glassy Ta₂O₅, carbon at the oxygen position, site-averaged, EF at VBM, referenced to graphite and molecular O₂
functional: r2SCAN
remark: the same calculation in HSE06 failed its lab check; a learned potential made the glass
formation energy in charge state +2: 2.35 eV
formation energy in charge state +1: 4.92 eV
formation energy in charge state 0: 7.48 eV
formation energy in charge state -1: 10.29 eV
formation energy in charge state -2: 12.63 eV

glassy SnO₂, phosphorus at the tin position, average over sites, Fermi level at the valence-band edge, elemental reservoirs: black phosphorus and grey tin
functional: r2SCAN
remark: the same calculation in HSE06 failed its lab check; a learned potential made the glass; only 2 of 6 sites gave a value
formation energy in charge state -1: 1.52 eV

glassy ZrSiO₄, arsenic at the silicon position, average over sites, Fermi level at the valence band maximum, elemental references black arsenic and silicon
functional: r2SCAN
remark: the same calculation in HSE06 failed its lab check; a learned potential made the glass
formation energy in charge state +1: 3.41 eV
formation energy in charge state 0: 6.39 eV
formation energy in charge state -1: 7.67 eV

glassy TeO₂, interstitial lithium, site-averaged, EF at the VBM, referenced to bcc Li
functional: r2SCAN
remark: the same calculation in HSE06 failed its lab check; a learned potential made the glass
formation energy in charge state +1: -3.99 eV
formation energy in charge state 0: -1.65 eV

glassy Al₂HfO₅, chlorine at the oxygen position, arithmetic mean over sites, Fermi level at EV, with respect to molecular Cl₂ and molecular O₂
functional: r2SCAN
remark: the same calculation in HSE06 failed its lab check; a learned potential made the glass
formation energy in charge state +1: 1.24 eV
formation energy in charge state 0: 5.16 eV
formation energy in charge state -1: 8.90 eV

hydrogenated amorphous silicon, with 10% H, hydrogen-site vacancy, site average at EF = Ev, μ from the H₂ molecule
functional: r2SCAN
remark: the same calculation in HSE06 failed its lab check in oxides; a learned potential made the glass
formation energy in charge state +1: -0.01 eV
formation energy in charge state 0: 0.26 eV
formation energy in charge state -1: 0.79 eV

glassy LaAlO₃, interstitial carbon, averaged over sites, EF = E_VBM, μC = E(graphite) per atom
functional: r2SCAN
remark: the same calculation in HSE06 failed its lab check; a learned potential made the glass
formation energy in charge state -2: 10.16 eV
formation energy in charge state -3: 13.28 eV
formation energy in charge state -4: 16.35 eV

glassy Al₂MgO₄, interstitial chlorine, site average at EF = Ev, μ from the Cl₂ molecule
functional: HSE06
remark: this method failed its lab check; a learned potential made the glass
formation energy in charge state +1: 0.09 eV
formation energy in charge state 0: 1.63 eV
formation energy in charge state -1: 2.82 eV

glassy Si₄N₂O₅, bromine at the oxygen position, site-averaged, EF at the VBM, chemical potentials from solid Br₂ and O₂ molecules
functional: r2SCAN
remark: the same calculation in HSE06 failed its lab check in oxides; a learned potential made the glass
formation energy in charge state +1: 4.10 eV
formation energy in charge state 0: 6.14 eV
formation energy in charge state -1: 7.69 eV

glassy Sc₂O₃, carbon at the oxygen position, site-averaged, EF at VBM, referenced to graphite and molecular O₂
functional: r2SCAN
remark: the same calculation in HSE06 failed its lab check; a learned potential made the glass
formation energy in charge state +2: 3.84 eV
formation energy in charge state +1: 6.05 eV
formation energy in charge state 0: 8.59 eV
formation energy in charge state -1: 11.24 eV
formation energy in charge state -2: 13.75 eV

glassy La₂Hf₂O₇, molybdenum at the hafnium position, site average, Fermi energy at the valence-band edge, relative to body-centred cubic molybdenum and hexagonal close-packed hafnium
functional: r2SCAN
remark: the same calculation in HSE06 failed its lab check; a learned potential made the glass
formation energy in charge state +2: 1.30 eV
formation energy in charge state +1: 3.07 eV
formation energy in charge state 0: 5.48 eV
formation energy in charge state -1: 8.44 eV

glassy In₂O₃, tantalum at the indium position, site-averaged value, EF = Ev, elemental references A2-type (bcc) Ta and tetragonal-phase In
functional: r2SCAN
remark: the same calculation in HSE06 failed its lab check; a learned potential made the glass
formation energy in charge state +2: -7.65 eV